{"formula": "tin disulfide", "sg": "R-3m", "xc": "optB88-vdW", "unit cell volume (hexagonal axes, Z = 3) [Å³]": 217.1, "volume per atom [Å³]": 24.12}
{"formula": "Cs4 Te1", "sg": "Pm-3m", "xc": "DFT-PBE", "unit cell volume [Å³]": 442.0, "number of atoms in the cell": 5}
{"formula": "Cs2CuAsI6", "sg": "Fm-3m", "xc": "DFT-PBEsol", "unit cell volume [Å³]": 1486, "number of atoms in the cell": 40}
{"formula": "RbLiCdO2", "sg": "C2/m", "xc": "DFT-r2SCAN", "unit cell volume [Å³]": 324.6, "number of atoms in the cell": 20}
{"formula": "Ba3 Ge1 O5", "sg": "I4/mcm", "xc": "SevenNet-l3i5 (machine-learned potential)", "unit cell volume [Å³]": 650.2, "number of atoms in the cell": 36}
{"formula": "Hf3 Os2 Ru1", "sg": "Cmcm", "xc": "DFT-r2SCAN", "unit cell volume (24 atoms) [Å³]": 421.4}
{"formula": "YCd", "sg": "Pm-3m", "xc": "PET-OMAD-S (machine-learned potential)", "unit cell volume (Z = 1) [Å³]": 50.20}
{"formula": "lanthanum sulfide iodide", "sg": "P4/nmm", "xc": "r2SCAN+D4", "unit cell volume (Z = 2) [Å³]": 184.6, "volume per atom [Å³]": 30.76}
{"formula": "alpha-VIr", "sg": "Cmmm", "xc": "BLYP", "unit cell volume [Å³]": 115.3, "number of atoms in the cell": 8, "volume per atom [Å³]": 14.41}
{"formula": "rhombohedral barium titanate", "xc": "DFT-r2SCAN", "unit cell volume (hexagonal axes, Z = 3) [Å³]": 197.2, "volume per atom [Å³]": 13.15}
{"formula": "AgInTe2", "sg": "I-42d", "xc": "DFT-PBE", "unit cell volume (16 atoms) [Å³]": 561.0, "volume per atom [Å³]": 35.06}
{"formula": "Ac4 Ge6 Mg7", "sg": "C2/m", "xc": "DFT-r2SCAN", "unit cell volume (34 atoms) [Å³]": 864.6}
{"formula": "C2 Si1 Ti1", "sg": "P63mc", "xc": "DFT-r2SCAN", "unit cell volume [Å³]": 93.51, "number of atoms in the cell": 8}
{"formula": "FeOCl-type zirconium nitride bromide", "xc": "rev-vdW-DF2", "unit cell volume [Å³]": 129.8, "number of formula units Z": 2}
{"formula": "MnBr", "sg": "P21/m", "xc": "r2SCAN+U+rVV10", "unit cell volume (4 atoms) [Å³]": 101.1}
{"formula": "O4 Sc5 Se1", "sg": "R-3m", "xc": "r2SCAN+D3(BJ)-ATM", "unit cell volume (hexagonal axes) [Å³]": 375.4, "number of atoms in the cell": 30}